Calculated properties

Calculations on RuTiO4 (space group #65) with r²SCAN yield a conventional cell volume of 126.6 Å³, a number of atoms in the cell of 12 and a volume per atom of 10.55 Å³.
Calculations on HfTi2Mo9 (space group Immm) with PET-MAD-S 1.6 (machine-learned potential) yield a unit cell volume of 388.4 Å³, a number of formula units Z of 2 and a volume per atom of 16.18 Å³.
Calculations on Lu3O4Br (space group #123) with PBEsol yield a volume of the conventional unit cell of 127.2 Å³ and a number of atoms in the cell of 8.
Calculations on Hf3Ge (space group #82) with PBEsol yield a volume of the unit cell (32 atoms) of 633.0 Å³.
With r²SCAN+rVV10, we obtain for Rb2LiCrBr6 (space group P-3m1) a volume of the conventional unit cell of 289.0 Å³, a number of atoms in the cell of 10 and a volume per atom of 28.90 Å³.
Calculations on trititanium aluminide (Ti3Al) (space group #59) with r²SCAN yield a cell volume (Z = 2) of 133.1 Å³ and a volume per atom of 16.64 Å³.
With r²SCAN, we obtain for La4BC5 (space group #65) a unit cell volume of 343.0 Å³ and a number of formula units Z of 2.
With r²SCAN, we obtain for Cu2Fe13Si4 (space group #63) a conventional cell volume of 864.9 Å³ and a number of atoms in the cell of 76.
Calculations on Cu3NiZr4 (space group #123) with PET-OMat-S (machine-learned potential) yield a unit-cell volume of 137.2 Å³ and a number of formula units Z of 1.
With r²SCAN, we obtain for WTl6O12 (space group #148) a volume of the conventional unit cell (hexagonal axes) of 776.9 Å³ and a number of formula units Z of 3.
With r²SCAN, we obtain for SnSi3CGe3 (space group #156) a volume of the unit cell of 159.2 Å³ and a number of formula units Z of 1.
With SevenNet-l3i5 (machine-learned potential), we obtain for VZrPb2S6 (space group #164) a volume of the unit cell (Z = 1) of 243.0 Å³.
With r²SCAN, we obtain for Mg2SrBa (space group #225) a unit cell volume of 630.6 Å³, a number of formula units Z of 4 and a volume per atom of 39.41 Å³.
With r²SCAN, we obtain for CuFe5N4 (space group C2/m) a unit cell volume (Z = 2) of 226.0 Å³ and a volume per atom of 11.30 Å³.
With revPBE+D3, we obtain for α-trimagnesium diantimonide a conventional cell volume (Z = 1) of 123.5 Å³.
Calculations on AlMnIr2 (space group #63) with r²SCAN yield a volume of the unit cell (Z = 4) of 219.4 Å³.